ScGa2 [Imma] by r²SCAN -> bulk resistivity at room temperature 26 micro-ohm cm
RuZrLiSb [F-43m, #216] by GGA-PBEsol -> calculated Eg^dir 1.821 eV
single-layer MoTe2/Al(110) by r2SCAN+rVV10 -> unrelaxed W_sep 0.575 J m⁻², interfacial spacing 2.814 Å, work function Φ of the contact 4.007 eV
wurtzite GaN, (P_N–Cd_Ga) defect complex by HSE (remark: Cd_Ga–P_N can rearrange into a lower defect) -> (0/-) acceptor level above the valence band 1.28 eV, (0/-) acceptor level below the conduction band 1.91 eV
NpTl4S4 [C2/m, #12] by r2SCAN+rVV10 -> magnetization 0.14 T
C16H18O2 [Fdd2, #43] by r2SCAN+rVV10 -> B/G 2.48, longitudinal sound velocity 3.68 km s⁻¹, speed of sound (transverse waves) 1.88 km s⁻¹, mean sound speed 2.11 km s⁻¹, Debye characteristic temperature 304 K, κL,min 0.97 W/m·K
Zr3Sc2Sb3 [P6_3/mcm, #193], Mössbauer signal from 121Sb nuclei by r²SCAN -> Sb Mössbauer isomer shift with respect to InSb 1.97 mm/s, antimony nuclear quadrupole coupling e²Qq -4.69 mm/s, electric field gradient (EFG) Vzz at antimony nuclei 10.7 ×10²¹ V/m², Sb quadrupolar asymmetry parameter ηQ 0.73
NiTiP2 [P4/nmm, #129] by r²SCAN -> partial DOS of Ti 3d states at EF per eV and Ti atom 0.39, partial DOS of Ni 3d states at EF per eV and Ni atom 0.24, partial DOS of P 3p states at EF per eV and P atom 0.13
Al2InSb3 [Cc, #9] by r2SCAN with spin–orbit coupling (remark: The undoped crystal's own electrons and holes change the coefficient by 10 μV/K or more up to 10¹⁸ per cm³ at 900 K, and the second set's often at heavier doping and lower temperature too. Those values hang on the gap, and on giving electrons and holes the same relaxation time. r2SCAN usually makes a gap too narrow. HSE06 gives these bands a gap of 1.39 eV) -> S (undoped, 600 K) -295 uV/K, S (undoped, 900 K) -202 uV/K
Bi4SnS7 [P-3m1, #164], uniaxial strain ∥ [11-20]: -1.2% by rVV10 -> lowest optical phonon frequency at Γ (imaginary shown as negative) 17.81 1/cm
3R-MoSe2, hole-type charge carriers by HSE06 with spin–orbit coupling -> thermopower at 600 K for a doping level of 1e+18 cm⁻³ 572 uV/K, thermopower at 600 K for a doping level of 1e+19 cm⁻³ 375 uV/K, thermopower at 600 K for a doping level of 1e+20 cm⁻³ 191 uV/K, thermopower at 600 K for a doping level of 1e+21 cm⁻³ 85 uV/K
IrCaSb2 [P4/nmm, #129] by r²SCAN (remark: metallic, and in good metals electrons carry most of the heat) -> B/G 1.78, longitudinal sound velocity 3.69 km s⁻¹, speed of sound (transverse waves) 2.09 km s⁻¹, mean sound speed 2.32 km s⁻¹, Debye characteristic temperature 241 K, κL,min 0.53 W/m·K
PbTlI3 [Cmcm, #63] by HSE -> E_form -0.7 eV per atom
Rb3TlV2O8 [P-3m1] by r²SCAN -> Rb 4p orbital occupancy per atom 6.0, centre of gravity of the occupied Rb 4p states with respect to the top of the valence band -8.53 eV, Tl 6s orbital occupancy per atom 0.7, centre of gravity of the occupied Tl 6s states with respect to the top of the valence band -5.57 eV, Tl 6p orbital occupancy per atom 0.7, centre of gravity of the occupied Tl 6p states with respect to the top of the valence band -3.30 eV
PtBa6As2N [P2_1/c, #14] by HSE -> calculated minimum direct band gap 0.06 eV
NbSr2N3 [C2/c, #15], H_i defect, growth conditions giving the lowest defect formation energy by r2SCAN with HSE06 band edges -> formation energy at the VBM for charge state +1 -1.15 eV, formation energy at the VBM for charge state -1 3.36 eV